Calculations on Pt2Ni9Co (P4/mmm) with r²SCAN (remark: metallic, and in good metals electrons carry most of the heat) yield a B/G ratio of 2.33, a longitudinal wave speed c_L of 5.41 km s⁻¹, a transverse sound velocity of 2.83 km s⁻¹, an average elastic wave velocity v_m of 3.16 km s⁻¹, a Debye temperature T_D of 418 K and a minimum phonon thermal conductivity of 1.2 W/m·K.

With HSEsol, we obtain for MgAuSeI (Pmc21) an electronic contribution to the dielectric constant of 4.28, a lowest optical phonon frequency ω_opt(Γ) of 24 cm-1 and a highest zone-centre vibrational frequency including the LO shift of 326 cm-1.

With r²SCAN, we obtain for β-GaS (P63/mmc) a heat of formation of -0.78 eV atom⁻¹. In the lab, it shows a formation enthalpy of -196 kJ/mol.

With LDA, we obtain for La4Te2Se2HF3 (Cm) (remark: doubtful) a reciprocal of the direction-averaged inverse hole effective mass of 0.486 m0.

With r2SCAN+rVV10 with HSE06 band edges, we obtain for tetragonal La2Pd2O5(110)/monoclinic SrAl4O7(100) a valence band offset (La2Pd2O5 relative to SrAl4O7) of 1.90 eV and a conduction band offset (La2Pd2O5 relative to SrAl4O7) of -0.83 eV.

Calculations on NiFe2Ge2 (Pmma) with r²SCAN yield a shortest Fe–Ge distance of 2.37 Å, a Fe–Fe nearest-neighbor distance of 2.48 Å and a Ni–Ni nearest-neighbor distance of 2.48 Å.

Calculations on Sr4P2O (P21/m) with r2SCAN+rVV10 yield a mean atoms-in-molecules (AIM) basin volume for Sr of 21.8 Å^3, a mean atoms-in-molecules (AIM) basin volume for P of 46.5 Å^3 and a mean atoms-in-molecules (AIM) basin volume for O of 17.2 Å^3.

Calculations on Mn2Ni9As (P4/mmm) with r²SCAN yield an Im ε_inter at ħω = 0.5 eV of 49, an Im ε_inter at ħω = 0.75 eV of 40, an Im ε_inter at ħω = 1 eV of 40, an Im ε_inter at ħω = 1.25 eV of 37, an Im ε_inter at ħω = 1.5 eV of 34 and an Im ε_inter at ħω = 2 eV of 27.

With r²SCAN, we obtain for NiCu2SiS4 (Fmm2) a G-modulus of 37.0 GPa, a tensile modulus of 97.3 GPa, a Poisson's ratio (μ) of 0.31, a density of 4.08 g/cm^3, a bulk modulus of 87.3 GPa and a universal anisotropy of 0.91.

Calculations on Sc4As3Te (Cmmm) with r²SCAN yield a number of electrons in occupied 5s states per Te atom of 1.7, a centroid of the occupied Te 5s PDOS (E_F = 0) of -12.63 eV, a number of electrons in occupied 5p states per Te atom of 4.6 and a centroid of the occupied Te 5p PDOS (E_F = 0) of -4.23 eV.

With r2SCAN+rVV10, we obtain for C17H18N2O3 (P-1) a heat of formation of -0.14 eV atom⁻¹.

Calculations on ZnCaSi2N4 (I-4) with r²SCAN yield an elastic tensor component C11 of 327 GPa, an elastic tensor component C12 of 98.3 GPa, an elastic tensor component C13 of 146 GPa, an elastic tensor component C33 of 163 GPa, an elastic tensor component C44 of 134 GPa and an elastic tensor component C66 of 77.2 GPa.

With r2SCAN+rVV10, we obtain for U2PaK3As6 (C2/m) a theoretical energy gap of 0.86 eV.

With r2SCAN+rVV10, we obtain for AlBa2GeP (P2_1/m) (at 600 K) a median group velocity v_g of the heat carriers in the direction of maximum thermal conductivity of 1.5 km s⁻¹ and a median relaxation time of heat-carrying phonons along the highest-κ direction of 4.7 ps.

With r2SCAN+rVV10, we obtain for Ba4TeSe3 (I4/mmm) an elastic tensor component C11 of 89.8 GPa, an elastic tensor component C12 of 11.7 GPa, an elastic tensor component C13 of 12.1 GPa, an elastic tensor component C33 of 91.4 GPa, an elastic tensor component C44 of 14.8 GPa and an elastic tensor component C66 of 14.6 GPa.

With r²SCAN, we obtain for PbNb7Zr2 (R-3m) a net magnetic moment μ of 0.00 μB/atom.

Calculations on NiAg3F6 (P2_1/c) with r2SCAN+U yield a mean net atomic charge of Ag from Bader analysis of 0.94 e, a mean net atomic charge of Ni from Bader analysis of 1.51 e and a mean net atomic charge of F from Bader analysis of -0.72 e.

With r²SCAN, we obtain for Pd2HfMgSb2 (I-42d) a V/N of 21.1 Å^3/atom.

With r²SCAN, we obtain for Cr8Cu3AgSe16 (R3m) a fractional change in magnetic moment per fractional change in volume of 0.58 and a bulk modulus of 77.9 GPa.

Calculations on ZrY2N3 (C2/m) with r²SCAN yield a G-modulus of 147 GPa and a tensile modulus of 354 GPa.

With HSE, we obtain for RhMn (Pmma) (remark: not the ground state; doubtful) a lowest q = 0 optical phonon frequency ν_opt (minus sign if imaginary) of 134.6 cm-1.

Calculations on OsLuBa2O6 (Fm-3m) with r2SCAN shifted to the HSE06 gap yield a direct optical absorption coefficient α at λ = 589 nm of 0.00 per μm and an ideal PCE at 0.5 μm absorber thickness (direct transitions only) of 6.4 %.

Calculations on In14Ir7Zr9 (Fm-3m) with r²SCAN yield a net magnetic moment μ of 0.01 μB/atom.

With rev-vdW-DF2, we obtain for PdTe (R-3m) a heat of formation of -0.24 eV atom⁻¹. In experiments on PdTe (kotulskite, P63/mmc), the formation enthalpy is -37.7 kJ/mol (298.15 K).